With r2SCAN+U, we obtain for Na2MnO4 (Cmcm) a calculated least direct gap of 0.35 eV.